First-principles data

[DFT (r2SCAN)] barium zirconium niobium oxide Ba₃ZrNb₂O₉ (space group P3̄m1): cell volume V (Z = 1) = 211.9 Å³, volume per atom = 14.13 Å³
[DFT-PBEsol] Ni₃InSn₂ intermetallic (space group R32): cell volume (hexagonal axes, Z = 6) = 606.0 Å³, volume per atom = 16.83 Å³
[DFT (r2SCAN)] calcium hafnium sulfide CaHf₂S₄ (space group C2/m): cell volume (Z = 2) = 300.0 Å³
[DFT (r2SCAN)] YPdSn intermetallic (space group Pnma): volume of the conventional unit cell = 264.7 Å³, number of atoms in the cell = 12, volume per atom = 22.06 Å³
[optB86b-vdW] Sc2Te3 (space group C2/m): cell volume (Z = 4) = 582.2 Å³
[r²SCAN+D3(BJ)] C2H6Zn (space group P21/c) (remark: doubtful: two programs disagree under rVV10): conventional cell volume (18 atoms) = 166.8 Å³
[r²SCAN+U] copper nickel oxide Cu₂NiO₄ (space group P1̄): cell volume V (Z = 1) = 71.82 Å³
[DFT (r2SCAN)] YPd₄Cu₂In intermetallic (space group R3̄m): cell volume (hexagonal axes) = 388.3 Å³, number of atoms in the cell = 24
[DFT (r2SCAN)] KAgO (space group P42/mmc): unit-cell volume (Z = 2) = 121.8 Å³, volume per atom = 20.30 Å³
[SevenNet-0 (machine-learned potential)] B-tantalum(V) oxide: conventional cell volume (28 atoms) = 348.1 Å³
[r²SCAN+rVV10] BeCN₂ (space group P2₁/c): volume of the conventional unit cell = 119.7 Å³, number of atoms in the cell = 16, volume per atom = 7.480 Å³
[r²SCAN+U] barium chromium vanadium oxide BaCr₂VO₆ (space group Cmcm): unit cell volume = 555.6 Å³, number of formula units Z = 4
[DFT (r2SCAN)] calcium yttrium zinc germanide Ca₄Y₆ZnGe₆ (space group P3̄1m): unit-cell volume (17 atoms) = 426.2 Å³
[r²SCAN+rVV10] indium gallium arsenide InGaAs₂ (space group I4̄2d): volume of the conventional unit cell = 402.6 Å³, number of formula units Z = 4
[r²SCAN+U] KNiO2 (space group I-42d): cell volume V = 237.4 Å³, number of atoms in the cell = 16
[DFT (r2SCAN)] Ga2BAlN3As (space group Pm): unit cell volume (Z = 1) = 94.87 Å³
[SCAN] C15 NbCr₂ (space group Fd3̄m): conventional cell volume (24 atoms) = 327.8 Å³
[DFT (r2SCAN)] nickel antimonide Ni₃Sb (space group Pm3̄m): cell volume = 50.32 Å³, number of atoms in the cell = 4
[GFN1-xTB (tight binding)] CuPt-ordered Ga2PAs (space group R3m): cell volume (hexagonal axes) = 277.9 Å³, number of formula units Z = 3
[DFT (r2SCAN)] CaBe2(PO4)2 (space group P21/c): conventional cell volume (52 atoms) = 568.9 Å³
[DFT-PBEsol] CHfSiO6 (space group P1): volume of the conventional unit cell = 106.1 Å³, number of atoms in the cell = 9, volume per atom = 11.79 Å³
[r²SCAN+U] lithium nickel oxide Li₄Ni₇O₁₄ (space group P1̄): unit cell volume (25 atoms) = 231.2 Å³
[DFT (r2SCAN)] tantalum silicide Ta₇Si (space group Im3̄m): cell volume = 277.0 Å³, number of formula units Z = 2
[r²SCAN+rVV10] strontium vanadium tungsten oxide Sr₂VWO₆ (space group I4/m): volume of the unit cell = 243.2 Å³, number of formula units Z = 2
[DFT (r2SCAN)] UGeO₄ (space group I4₁/amd): volume of the unit cell (24 atoms) = 327.5 Å³, volume per atom = 13.65 Å³
[r²SCAN+rVV10] iridium nickel silicide Ir₃NiSi₂ (space group P4̄m2): unit cell volume = 85.02 Å³, number of atoms in the cell = 6
[EAM (force field)] TiCo₂Al₂ intermetallic (space group R3m) (remark: doubtful: it relaxed to a cell whose proportions differ from the given one's by over 8%): volume of the conventional unit cell (hexagonal axes) = 218.8 Å³, number of formula units Z = 3, volume per atom = 14.59 Å³
[DFT (r2SCAN)] marcasite-type ruthenium diphosphide (space group Pnnm): volume of the unit cell = 87.33 Å³, number of formula units Z = 2
[DFT (r2SCAN)] rubidium osmium fluoride RbOsF₆ (space group R3̄): volume of the conventional unit cell (hexagonal axes, Z = 3) = 380.6 Å³, volume per atom = 15.86 Å³
[r²SCAN+rVV10] tantalum molybdenum nitride TaMo₂N (space group Cmmm): cell volume (Z = 2) = 110.0 Å³
[DFT (r2SCAN)] CrTi₇O₈(SO₄)₈ (space group P1): cell volume V = 726.3 Å³, number of atoms in the cell = 56, volume per atom = 12.97 Å³
[DFT (r2SCAN)] V2Pd (space group P4/nmm): cell volume (Z = 2) = 83.46 Å³